r2SCAN+U gives Ni2V2O7 (nickel pyrovanadate) (space group Fdd2) a formation energy of -1.92 eV atom⁻¹.
r2SCAN+rVV10 predicts that BaHBr (space group P4/nmm) has a formation energy of -1.69 eV atom⁻¹.
DFT-r2SCAN predicts that IrScNa2O6 (space group I4/m) has a formation energy of -1.83 eV atom⁻¹.
DFT-r2SCAN gives NiK4O4 (space group P4_2/nmc) a formation energy of -1.28 eV atom⁻¹.
r2SCAN+rVV10 predicts that C14H14N2O5 (space group P-1) has a formation energy of -0.33 eV atom⁻¹.
DFT-r2SCAN gives Pt4NiSr2Ge3 (space group P-4m2) a formation energy of -0.74 eV atom⁻¹.
r2SCAN+rVV10 predicts that GdSiTe3 (space group R-3) has a formation energy of -0.87 eV atom⁻¹.
DFT-PBEsol predicts that Na2TeO4 (space group I4/mmm) has a formation energy of -1.36 eV atom⁻¹. As measured, Na2TeO4 (phase not stated) has a formation enthalpy of -313 kcal/mol (298 K).
DFT-r2SCAN gives Zr5C4N (space group R-3m) a formation energy of -1.22 eV atom⁻¹.
PET-OMat-S (machine-learned potential) gives Al7Ni2Ru5 (space group P4/mmm) a formation energy of -0.66 eV atom⁻¹.
r2SCAN+U+rVV10 predicts that TiNa6I8 (space group R-3m) has a formation energy of -1.37 eV atom⁻¹.
PET-MAD-S 1.6 (machine-learned potential) predicts that RhNb (space group Cmmm) has a formation energy of -0.41 eV atom⁻¹.
r2SCAN, corrected for spin-orbit coupling gives CuHg(SeO3)2 (space group P21/c) a formation energy of -0.74 eV atom⁻¹.
r2SCAN+rVV10 gives Nb6FeSn2 (space group P-62m) a formation energy of -0.09 eV atom⁻¹.
mBEEF predicts that Pt2ScGe (space group Cmcm) (remark: doubtful: it includes the strain energy of another functional's geometry) has a formation energy of -1.13 eV atom⁻¹.
DFT-r2SCAN gives SnEu2Sr2F10 (space group I4/mmm) a formation energy of -3.79 eV atom⁻¹.
r2SCAN+rVV10 predicts that Sn2AgSb2 (space group C2/m) has a formation energy of 0.07 eV atom⁻¹.
r2SCAN+U+rVV10 predicts that MoK2I2Cl4 (space group C2/m) has a formation energy of -1.40 eV atom⁻¹.
rVV10 predicts that In3P2Sb (space group Cm) (remark: doubtful: it includes the strain energy of another functional's geometry) has a formation energy of -0.11 eV atom⁻¹.
DFT-HSE06 predicts that AlInB2P4 (space group I-42m) has a formation energy of -0.15 eV atom⁻¹.
DFT-r2SCAN predicts that Co4Ti3Mg (space group R-3m) has a formation energy of -0.30 eV atom⁻¹.
DFT-r2SCAN predicts that Li4ON2 (space group Immm) has a formation energy of -0.91 eV atom⁻¹.
DFT (LDA) gives Zn2Ga3InO8 (space group R-3m) (remark: doubtful: it includes the strain energy of another functional's geometry) a formation energy of -2.02 eV atom⁻¹.
MACE-MPA-0 (machine-learned potential) predicts that ZnCu2Au (space group I-4m2) has a formation energy of -0.12 eV atom⁻¹.